First-principles data

At the r2SCAN+rVV10 level, Ti2O3(0001) on top of InGaSb2(100) [zincblende (110)] shows a shortest distance across of 2.70 Å and an interface dipole of -0.951 eV. At the DFT (LDA) level, rhombohedral Ga2B2As3Sb in #160 (remark: without LO-TO splitting) shows a top optical phonon of 662 cm⁻¹. At the M06-HF level, CdSiN2 in I-42d shows a calculated band gap of 9.44 eV. According to r2SCAN+rVV10, monoclinic PdSnSe4 in #12 has an elastic constant (C44) of 42.4 GPa, an elastic constant (C55) of 15.0 GPa, an elastic constant (C66) of 12.3 GPa, an elastic constant (C15) of -1.4 GPa, an elastic constant (C25) of -4.0 GPa and an elastic constant (C35) of -13.2 GPa. According to GW (G₀W₀@r2SCAN), hexagonal cesium vanadium trichloride in #194 has a calculated band gap of 4.59 eV. According to DFT (r2SCAN), orthorhombic zinc orthoarsenite in #55 has a hydrostatic bulk modulus of 47.1 GPa. At the hybrid DFT (HSE06) level, the (Zn(Al) + Si(Al)) complex in α-alumina shows a binding energy (positive if they attract) (Fermi level at the valence band's top) of -0.16 eV, a binding energy (positive if they attract) (Fermi level at mid-gap) of 0.62 eV and a binding energy (positive if they attract) (between neutral defects) of 7.26 eV. At the DFT (r2SCAN) level, tetragonal LaCu4Sb3 in #123 shows a plasma frequency of 2.86 eV, a rms Fermi velocity of 5.89 ×10⁵ m/s, a resistivity times mean free path of 38.2 ×10⁻¹⁶ Ω m², a lowest plasma frequency of 2.81 eV, a highest plasma frequency of 2.88 eV and a resistivity times mean free path along best axis of 37.9 ×10⁻¹⁶ Ω m². According to DFT (r2SCAN), trigonal BaNbTeO6 in #163 has a daylight through a 10 nm film of 76 %, a width of hyperbolic range of 0.57 eV and a mean interband ε2 from 800 to 2500 nm of 0.03. According to DFT (r2SCAN), KAgBe2F6 in C2/c has a mean electron mass of 0.88 electron masses. At the EV93 level, the tetragonal MnSn4Te5 (110) surface in #79 (film 6.9 angstroms in thickness) (remark: not the ground state) shows a net moment of 0.50 μB per atom. According to vdW-DF-cx, trigonal InGaWO6 in #163 (-1.5% [0001] uniaxial strain) has a calculated band gap of 2.58 eV. At the DFT (r2SCAN) level, trigonal La2Pt6Si in #164 shows a shear modulus of 49.0 GPa, a Young's modulus of 133 GPa, a Poisson ratio of 0.36, a density of 14.5 g/cm³, a hydrostatic bulk modulus of 158 GPa and a universal anisotropy index of 0.70. According to DFT (r2SCAN), a self-trapped electron in CrVO4-type InPO4 in Cmcm (remark: no self-trapped carrier was found) has a trapping energy of 0.00 eV. At the r2SCAN+SOC level, triclinic C34H32N2O4 in #2 shows a r2SCAN gap with the coupling of 1.98 eV. According to DFT (PBEsol), tetragonal LaY2Co2B2O3 in #139 ((001) biaxial strain, ε = +1%) has a density of states within about 0.2 eV of the Fermi level of 0.357 states/eV per atom, an energy relative to the unstrained cell of 2.601 meV/atom and a mean in-plane stress, positive in tension of 3.467 GPa.